{"compound": "C₁₄H₂₆CoO₂₀S₂", "space_group": "P1̄", "method": "r2SCAN+U+rVV10", "E above hull [meV atom⁻¹]": 102, "mass per unit volume [g/cm3]": 1.86}
{"compound": "CaNa₂I₂Br₂", "space_group": "C2/m", "method": "r2SCAN+rVV10", "E above hull [meV atom⁻¹]": 57, "crystal binding energy relative to isolated atoms [eV atom⁻¹]": 3.25, "mass per unit volume [g/cm3]": 3.61, "heat of formation with spin-orbit effects included [eV atom⁻¹]": -1.759}
{"compound": "ordered Cs₀.₇₅Rb₀.₂₅H", "space_group": "I4/mmm", "method": "r2SCAN+rVV10", "E above hull [meV atom⁻¹]": 11, "crystal binding energy relative to isolated atoms [eV atom⁻¹]": 1.85, "mass per unit volume [g/cm3]": 3.37}
{"compound": "NbCu₂NdSr₂O₈", "space_group": "I4/mcm", "method": "DFT-r2SCAN", "remark": "4f levels left out", "E above hull [meV atom⁻¹]": 0.0, "mass per unit volume [g/cm3]": 6.29, "total magnetization excluding 4f moments [μB per formula unit]": 0.00}
{"compound": "Fr4Ca3H10", "space_group": "I4/mmm", "method": "DFT-r2SCAN", "E above hull [meV atom⁻¹]": 7, "mass per unit volume [g/cm3]": 4.58, "heat of formation with spin-orbit effects included [eV atom⁻¹]": -0.447}
{"compound": "HgAs2O6", "space_group": "P-31m", "method": "DFT-r2SCAN", "E above hull [meV atom⁻¹]": 0.0, "crystal binding energy relative to isolated atoms [eV atom⁻¹]": 3.72, "mass per unit volume [g/cm3]": 7.16, "heat of formation with spin-orbit effects included [eV atom⁻¹]": -1.130}
{"compound": "CeGdAl2O6", "space_group": "Imm2", "method": "r2SCAN+U", "E above hull [meV atom⁻¹]": 11, "mass per unit volume [g/cm3]": 7.04}
{"compound": "Cu₄LaSr₃O₈", "space_group": "Pmc2₁", "method": "r2SCAN+U", "E above hull [meV atom⁻¹]": 22, "mass per unit volume [g/cm3]": 5.86}
{"compound": "CrO3", "space_group": "C2/c", "method": "r2SCAN+rVV10", "E above hull [meV atom⁻¹]": 55, "crystal binding energy relative to isolated atoms [eV atom⁻¹]": 4.72, "mass per unit volume [g/cm3]": 2.92, "lab value": "CrO3 (Ama2): cohesive energy 1733.6 kJ/mol (standard enthalpy of atomisation at 298 K), density 2.74 g/cm³"}
{"compound": "C12H14O10", "space_group": "P-1", "method": "r2SCAN+rVV10", "E above hull [meV atom⁻¹]": 165, "crystal binding energy relative to isolated atoms [eV atom⁻¹]": 4.90, "mass per unit volume [g/cm3]": 1.66}
{"compound": "K₃MnAs₂O₈", "space_group": "C2/m", "method": "r2SCAN+U", "E above hull [meV atom⁻¹]": 15, "mass per unit volume [g/cm3]": 3.65}
{"compound": "CsSbBr₄", "space_group": "P2₁/c", "method": "r2SCAN+rVV10", "E above hull [meV atom⁻¹]": 36, "crystal binding energy relative to isolated atoms [eV atom⁻¹]": 2.74, "mass per unit volume [g/cm3]": 4.26, "heat of formation with spin-orbit effects included [eV atom⁻¹]": -1.154}
{"compound": "KMo₃O₁₄P₂", "space_group": "P2₁/m", "method": "r2SCAN+U", "E above hull [meV atom⁻¹]": 0.0, "mass per unit volume [g/cm3]": 3.68}
{"compound": "NdPm2SmN4", "space_group": "P2/m", "method": "DFT-r2SCAN", "remark": "4f levels left out", "E above hull [meV atom⁻¹]": 2, "mass per unit volume [g/cm3]": 8.00}
{"compound": "Cs2KPu3O12", "space_group": "R-3m", "method": "DFT-r2SCAN", "E above hull [meV atom⁻¹]": 23, "crystal binding energy relative to isolated atoms [eV atom⁻¹]": 4.95, "mass per unit volume [g/cm3]": 6.13, "heat of formation with spin-orbit effects included [eV atom⁻¹]": -2.484}
{"compound": "AuLaS₂", "space_group": "Pc", "method": "r2SCAN+rVV10", "E above hull [meV atom⁻¹]": 118, "crystal binding energy relative to isolated atoms [eV atom⁻¹]": 5.07, "mass per unit volume [g/cm3]": 5.98, "heat of formation with spin-orbit effects included [eV atom⁻¹]": -1.510}
{"compound": "AlCaSiO₄F", "space_group": "C2/c", "method": "DFT-r2SCAN", "E above hull [meV atom⁻¹]": 0.0, "crystal binding energy relative to isolated atoms [eV atom⁻¹]": 6.26, "mass per unit volume [g/cm3]": 3.44}
{"compound": "C21H21OP", "space_group": "R3", "method": "r2SCAN+rVV10", "E above hull [meV atom⁻¹]": 124, "crystal binding energy relative to isolated atoms [eV atom⁻¹]": 5.04, "mass per unit volume [g/cm3]": 1.29}
{"compound": "Ra₃NCl₃", "space_group": "C2/m", "method": "r2SCAN+rVV10", "E above hull [meV atom⁻¹]": 75, "crystal binding energy relative to isolated atoms [eV atom⁻¹]": 4.00, "mass per unit volume [g/cm3]": 5.45, "heat of formation with spin-orbit effects included [eV atom⁻¹]": -2.033}
{"compound": "CeScB₂O₆", "space_group": "R3̄", "method": "r2SCAN+U", "E above hull [meV atom⁻¹]": 7, "mass per unit volume [g/cm3]": 4.31}
{"compound": "NpLiNa₂O₄", "space_group": "P2/m", "method": "DFT-r2SCAN", "E above hull [meV atom⁻¹]": 21, "crystal binding energy relative to isolated atoms [eV atom⁻¹]": 5.01, "mass per unit volume [g/cm3]": 5.88, "heat of formation with spin-orbit effects included [eV atom⁻¹]": -2.598}
{"compound": "CaCoB14", "space_group": "Imma", "method": "DFT-r2SCAN", "E above hull [meV atom⁻¹]": 76, "crystal binding energy relative to isolated atoms [eV atom⁻¹]": 6.01, "mass per unit volume [g/cm3]": 3.28}
{"compound": "CaSr₃Sb₂O₉", "space_group": "P2₁/c", "method": "DFT-r2SCAN", "E above hull [meV atom⁻¹]": 0.0, "crystal binding energy relative to isolated atoms [eV atom⁻¹]": 5.12, "mass per unit volume [g/cm3]": 5.59, "heat of formation with spin-orbit effects included [eV atom⁻¹]": -2.576}
{"compound": "Eu2(C2O4)(HPO3)2·4H2O", "space_group": "P-1", "method": "DFT-r2SCAN", "E above hull [meV atom⁻¹]": 108, "crystal binding energy relative to isolated atoms [eV atom⁻¹]": 4.66, "mass per unit volume [g/cm3]": 3.20}
{"compound": "BaNbSbO6", "space_group": "P-31c", "method": "DFT-r2SCAN", "E above hull [meV atom⁻¹]": 47, "crystal binding energy relative to isolated atoms [eV atom⁻¹]": 5.67, "mass per unit volume [g/cm3]": 5.23, "heat of formation with spin-orbit effects included [eV atom⁻¹]": -2.547}
{"compound": "PrBiCu2O2Se2", "space_group": "P4mm", "method": "DFT-r2SCAN", "remark": "4f levels left out", "E above hull [meV atom⁻¹]": 0.0, "mass per unit volume [g/cm3]": 7.87, "heat of formation with spin-orbit effects included [eV atom⁻¹]": -1.372}
{"compound": "PbCa₃Br₈", "space_group": "P6₃mc", "method": "r2SCAN+rVV10", "E above hull [meV atom⁻¹]": 18, "crystal binding energy relative to isolated atoms [eV atom⁻¹]": 3.77, "mass per unit volume [g/cm3]": 3.91, "heat of formation with spin-orbit effects included [eV atom⁻¹]": -1.943}
{"compound": "Na2InNpS4", "space_group": "P2/m", "method": "DFT-r2SCAN", "E above hull [meV atom⁻¹]": 43, "crystal binding energy relative to isolated atoms [eV atom⁻¹]": 4.06, "mass per unit volume [g/cm3]": 4.81, "heat of formation with spin-orbit effects included [eV atom⁻¹]": -1.430}
{"compound": "C₉H₁₂N₄O₂S", "space_group": "C2/m", "method": "r2SCAN+rVV10", "E above hull [meV atom⁻¹]": 173, "crystal binding energy relative to isolated atoms [eV atom⁻¹]": 4.70, "mass per unit volume [g/cm3]": 1.49}
{"compound": "Li2ZrWN4", "space_group": "Pmn21", "method": "DFT-r2SCAN", "E above hull [meV atom⁻¹]": 15, "crystal binding energy relative to isolated atoms [eV atom⁻¹]": 5.60, "mass per unit volume [g/cm3]": 5.92, "heat of formation with spin-orbit effects included [eV atom⁻¹]": -1.101}
{"compound": "CePuH2I4", "space_group": "P-6m2", "method": "r2SCAN+rVV10", "E above hull [meV atom⁻¹]": 2, "crystal binding energy relative to isolated atoms [eV atom⁻¹]": 3.63, "mass per unit volume [g/cm3]": 6.53}
{"compound": "MgBiSe₂I", "space_group": "C2/m", "method": "r2SCAN+rVV10", "E above hull [meV atom⁻¹]": 0.0, "crystal binding energy relative to isolated atoms [eV atom⁻¹]": 3.14, "mass per unit volume [g/cm3]": 6.15, "heat of formation with spin-orbit effects included [eV atom⁻¹]": -0.840}